Task: estimate the r2SCAN result for Gd₄Mg₂Pd₃ in Cmmm, no. 65.
Answer: net moment per formula unit 0.01 μB

Task: estimate the PBEsol result for TiWMoCo₅ in Amm2, no. 38 (remark: another spin order may be lower).
Answer: net moment per formula unit 0.56 μB

Q: What does r2SCAN give for Zr₅Ge₃B in P1̄, no. 2?
A: The net moment per formula unit is 0.00 μB.

Task: estimate the r2SCAN+rVV10 result for Mn₂PtAl₂ in C2/m, no. 12.
Answer: net moment per formula unit 0.00 μB

Q: What does r2SCAN give for ScTa₂CoB₄ in Immm, no. 71?
A: The net moment per formula unit is 0.19 μB.

Q: What does HSE06 give for SmMn2InSi2O10 in C2 (remark: 4f moments left out)?
A: The net moment per formula unit is 0.00 μB.

Task: estimate the r2SCAN+rVV10 result for Cd3Te2Se in Cc.
Answer: net moment per formula unit 0.00 μB

Q: What does r2SCAN+rVV10 give for K₂CuAl₁₃Te₂₀ in P1, no. 1?
A: The net moment per formula unit is 0.00 μB.

Task: estimate the r2SCAN result for Cs₃AgCoO₄ in C2/m, no. 12.
Answer: net moment per formula unit 0.00 μB

Task: estimate the r2SCAN result for Y₅Pd₂Tl in P4/mmm, no. 123 (remark: the magnetic order is undecided).
Answer: net moment per formula unit 0.00 μB

Task: estimate the r2SCAN result for Cs₃InSb₂ in C2/m, no. 12.
Answer: net moment per formula unit 0.00 μB

Q: What does LDA give for Ti₂MnS₆ in C2/m, no. 12 (remark: other calculations of this phase find no net moment)?
A: The net moment per formula unit is 2.89 μB.

Q: What does r2SCAN give for Rh4PdPt4 in I4/mmm?
A: The net moment per formula unit is 5.61 μB.

Task: estimate the r2SCAN+rVV10 result for SrZnSiTe₄ in I222, no. 23.
Answer: net moment per formula unit 0.00 μB

Task: estimate the r2SCAN result for LuB₂C₄ in Cmmm, no. 65.
Answer: net moment per formula unit 0.00 μB

Q: What does r2SCAN+U give for Mg5Ni2O8 in Immm?
A: The net moment per formula unit is 0.00 μB.